Simulation summary

According to r2SCAN, cesium sodium cobalt hydride (Cs2NaCoH6) in P-3m1 has an elastic stiffness constant C11 of 28.5 GPa, an elastic stiffness constant C12 of 10.4 GPa, an elastic stiffness constant C13 of -2.0 GPa, an elastic stiffness constant C33 of 48.4 GPa, an elastic stiffness constant C44 of 3.9 GPa and an elastic stiffness constant C14 of 0.3 GPa.
At the r2SCAN level, yttrium iron indium germanide (Y4Fe2InGe4) in C2/m shows an elastic stiffness constant C46 of 4.1 GPa.
According to r2SCAN+rVV10, Fr2PbI2Cl2 in I4/mmm has an elastic stiffness constant C11 of 41.9 GPa, an elastic stiffness constant C12 of 10.0 GPa, an elastic stiffness constant C13 of 5.8 GPa, an elastic stiffness constant C33 of 31.4 GPa, an elastic stiffness constant C44 of 1.8 GPa and an elastic stiffness constant C66 of 8.7 GPa.
At the r2SCAN+rVV10 level, C13H21NO2 in P-1 shows an elastic stiffness constant C44 of 6.6 GPa, an elastic stiffness constant C55 of 10.3 GPa, an elastic stiffness constant C66 of 5.2 GPa, an elastic stiffness constant C14 of 2.1 GPa, an elastic stiffness constant C15 of 4.1 GPa and an elastic stiffness constant C16 of 2.9 GPa.
At the r2SCAN+rVV10 level, C6H6CdN4O4 in P-1 shows an elastic stiffness constant C45 of -0.6 GPa, an elastic stiffness constant C46 of 0.4 GPa and an elastic stiffness constant C56 of 0.0 GPa.
At the r2SCAN+U level, ZnNiGe2O6 in C2/c shows an elastic stiffness constant C11 of 216 GPa, an elastic stiffness constant C12 of 82.4 GPa, an elastic stiffness constant C13 of 82.4 GPa, an elastic stiffness constant C22 of 193 GPa, an elastic stiffness constant C23 of 108 GPa and an elastic stiffness constant C33 of 266 GPa.
At the r2SCAN level, Li4Ca3Si2N6 in C2/m shows an elastic stiffness constant C44 of 81.0 GPa, an elastic stiffness constant C55 of 89.3 GPa, an elastic stiffness constant C66 of 88.0 GPa, an elastic stiffness constant C15 of -1.7 GPa, an elastic stiffness constant C25 of -1.3 GPa and an elastic stiffness constant C35 of -25.9 GPa.
At the r2SCAN level, AgGaSeS in Cc shows an elastic stiffness constant C11 of 93.8 GPa, an elastic stiffness constant C12 of 39.2 GPa, an elastic stiffness constant C13 of 51.4 GPa, an elastic stiffness constant C22 of 97.0 GPa, an elastic stiffness constant C23 of 54.3 GPa and an elastic stiffness constant C33 of 70.5 GPa.
At the r2SCAN+rVV10 level, barium antimonide (BaSb) in P-6m2 shows an elastic stiffness constant C11 of 55.5 GPa, an elastic stiffness constant C12 of 31.4 GPa, an elastic stiffness constant C13 of 13.2 GPa, an elastic stiffness constant C33 of 48.1 GPa and an elastic stiffness constant C44 of 18.8 GPa.
At the r2SCAN+rVV10 level, BaGeSb in P-6m2 shows an elastic stiffness constant C11 of 59.8 GPa, an elastic stiffness constant C12 of 53.2 GPa, an elastic stiffness constant C13 of 20.8 GPa, an elastic stiffness constant C33 of 55.6 GPa and an elastic stiffness constant C44 of 20.9 GPa.
According to r2SCAN+U, Ca2MoO4F in C2/m has an elastic stiffness constant C46 of 34.0 GPa.
According to r2SCAN, CdZn2O3 in Cc has an elastic stiffness constant C11 of 191 GPa, an elastic stiffness constant C12 of 117 GPa, an elastic stiffness constant C13 of 97.0 GPa, an elastic stiffness constant C22 of 193 GPa, an elastic stiffness constant C23 of 102 GPa and an elastic stiffness constant C33 of 191 GPa.